Simulation summary

compound  space group  system  method  remark  result
C10H12N2O4Zn  P2/c  conduction electrons  r2SCAN + SOC  The electrons are so heavy that they may hop rather than move in bands, which the calculation assumes  S (300 K, doping 1e+18 cm⁻³) -704 μV K⁻¹; S (300 K, doping 1e+19 cm⁻³) -506 μV K⁻¹; S (300 K, doping 1e+20 cm⁻³) -308 μV K⁻¹; S (300 K, doping 1e+21 cm⁻³) -117 μV K⁻¹
Al3W2V4C3  C2/c  -  r²SCAN  -  real dielectric function ε1(633 nm) 3.4; imaginary part of the relative permittivity at 633 nm 14
InLaSr  P63/mmc  face: (0 0 1)  r²SCAN  -  surface energy of the most stable (001) termination 0.60 J/m2; electron work function ϕ of the (001) facet in its energetically favoured termination 2.36 eV
NbRuSn  P-62m  -  r²SCAN  -  450 nm reflectance 58 %; 550 nm reflectance 57 %; 633 nm reflectance 55 %; 650 nm reflectance 55 %
ZnGeF6  R-3  (0001) surface, half a plane of Zn termination above 3 F  r²SCAN  -  shift of the outer Zn atoms toward the vacuum, relative to the slab midplane -2.04 Å
CuRuZr4  Cmmm  -  r²SCAN  -  real dielectric function ε1(633 nm) -1.5; imaginary part of the relative permittivity at 633 nm 26
Sr2CuAu  P21/m  -  r²SCAN  metallic, and in good metals electrons carry most of the heat  B/G 1.99; longitudinal speed of sound 3.10 km/s; shear sound velocity 1.70 km/s; mean sound velocity vm 1.89 km/s; Debye characteristic temperature 184 K; theoretical minimum κL 0.38 W m-1 K-1
Zn3W4Sc2C3  C2/c  -  r²SCAN  -  Vzz(Sc) 3.87 ×10²¹ V/m²; ηQ(Sc) 0.37; Sc quadrupolar coupling constant CQ (absolute value) 20.6 MHz; highest pure quadrupole resonance frequency of scandium 4.35 MHz
hexagonal ZnS (10-10) [4H polytype]/wurtzite-stannite Cu2ZnSiS4 (010) heterointerface  -  -  r2SCAN+rVV10 with HSE06 band edges  -  hole barrier from ZnS into Cu2ZnSiS4 -0.653 eV; electron barrier from Cu2ZnSiS4 into ZnS 0.0887 eV
TaMo6Cr  Cmmm  -  r²SCAN  -  atomic volume 15 Å³ per atom
MoNi9Ge2  P4/mmm  -  r²SCAN  -  atomic volume 11 Å³ per atom
LiMg4Os2H13  P63/mmc  Dy on Li's site  r2SCAN with HSE06 band edges  further charges may be stable  emission FWHM at 300 K for hole capture in charge state +1 0.50 eV
Sr6TiO8  Fm-3m  La on Sr's site  HSE06  further charges may be stable  (1+/0) defect level above the top of the valence band 3.95 eV; donor ionization energy (1+/0) 0.80 eV
Zn2Pd4MgY  R-3m  -  r²SCAN  -  N(EF) 0.42 per eV per atom
beta-VAgO3  Cm  -  r²SCAN  -  phonon free energy at 50 K 63 meV per atom; phonon free energy at 100 K 60 meV per atom; phonon free energy at 200 K 47 meV per atom; phonon free energy at 298 K 26 meV per atom; phonon free energy at 600 K -75 meV per atom; phonon free energy at 1000 K -265 meV per atom
VUCsO6  P21/c  (100) surface, Cs termination above O, from the bulk band edges  r²SCAN  -  surface electron affinity (EA) 3.1 eV
In6ScCa5  Immm  -  r²SCAN  -  rigidity modulus 23.7 GPa; Young's modulus 59.8 GPa; Poisson ratio 0.26; crystal density 4.76 g/cm^3; bulk modulus B 42.0 GPa; universal anisotropy 2.5
C12H12CoN4O4  C2/c  -  r2SCAN+rVV10  -  B/G 3.02; longitudinal speed of sound 3.72 km/s; shear sound velocity 1.79 km/s; mean sound velocity vm 2.01 km/s; Debye characteristic temperature 281 K; theoretical minimum κL 0.90 W m-1 K-1
Al4Rh5V  P4/mmm  -  r²SCAN  -  single-crystal elastic constant C11 361 GPa; single-crystal elastic constant C12 88.3 GPa; single-crystal elastic constant C13 184 GPa; single-crystal elastic constant C33 280 GPa; single-crystal elastic constant C44 128 GPa; single-crystal elastic constant C66 114 GPa
Zn2Rh4ZrMg  P4/mmm  -  r²SCAN  -  interband part of Im ε(ω) at a photon energy of 0.5 eV 38; interband part of Im ε(ω) at a photon energy of 0.75 eV 36; interband part of Im ε(ω) at a photon energy of 1 eV 26; interband part of Im ε(ω) at a photon energy of 1.25 eV 22; interband part of Im ε(ω) at a photon energy of 1.5 eV 21; interband part of Im ε(ω) at a photon energy of 2 eV 23
NiErGe2  Cmcm  -  r²SCAN  -  bulk modulus B 113 GPa
CsNaCeF6  P-31c  -  r²SCAN  -  occupation n_2p per F atom 5.5; F 2p-band center vs. VBM (occupied states) -0.83 eV
PtCaGe2  Immm  -  r2SCAN + SOC  The undoped crystal's own electrons and holes change the coefficient by 10 μV/K or more up to 10²¹ per cm³ at 300 K, up to 10²¹ at 600 K and up to 10²¹ at 900 K, and the second set's often at heavier doping and lower temperature too. Those values, of which some even have their sign reversed, hang on the overlap, and on giving electrons and holes the same relaxation time. HSE06 gives these bands no gap  intrinsic thermopower at 300 K -7 μV K⁻¹; intrinsic thermopower at 600 K -11 μV K⁻¹; intrinsic thermopower at 900 K -14 μV K⁻¹
Cu2GeS3  Imm2  single phosphorus impurity atom  r²SCAN  it replaces S; with a chemical potential of -0.6 eV for the replaced atom  heat of solution ΔH_sol from the pure element -0.24 eV
AgCoF6  P-1  -  HSE06  -  max abs(m) in Co atomic spheres 3.06 μ_B; max abs(m) in F atomic spheres 0.20 μ_B
SnSr6GeNF  F-43m  lattice parameters set to Sr6SnPbNF values  SevenNet-0+D3(BJ) (machine-learned potential)  -  min. optical phonon freq. at Γ (imag. as negative) -31.29 cm^-1
tetragonal CdCu2GeSe4  -  without spin polarization  r2SCAN+rVV10  -  formation energy per atom -0.4 eV per atom
Bi2SrBa2  Ibam  -  r2SCAN+rVV10  -  atomic volume 46 Å³ per atom
Al2TiSi  I4/mmm  -  LDA  -  atomic volume 14 Å³ per atom
ErAl3(BO3)4  R32  -  r²SCAN  -  occupation n_5d per Er atom 1.1; Er 5d-band center vs. VBM (occupied states) -3.16 eV; occupation n_3p per Al atom 0.7; Al 3p-band center vs. VBM (occupied states) -4.46 eV; occupation n_2p per B atom 1.0; B 2p-band center vs. VBM (occupied states) -4.72 eV
WTi4C4N  R-3m  -  r²SCAN  -  occupation n_3d per Ti atom 2.6; band center ε_3d − EF of occupied Ti states -3.84 eV; occupation n_5d per W atom 4.1; band center ε_5d − EF of occupied W states -4.65 eV; occupation n_2p per C atom 3.3; band center ε_2p − EF of occupied C states -4.17 eV
SnAg2SrSe4  I222  -  r2SCAN + SOC  The undoped crystal's own electrons and holes change the coefficient by 10 μV/K or more up to 10¹⁸ per cm³ at 300 K, up to 10¹⁹ at 600 K and up to 10¹⁹ at 900 K, and the second set's often at heavier doping and lower temperature too. Those values hang on the gap, and on giving electrons and holes the same relaxation time. r2SCAN usually makes a gap too narrow. HSE06 gives these bands a gap of 0.62 eV  intrinsic Seebeck coefficient along the c axis at 300 K -150 μV K⁻¹; intrinsic Seebeck coefficient along the c axis at 600 K -98 μV K⁻¹; intrinsic Seebeck coefficient along the c axis at 900 K -69 μV K⁻¹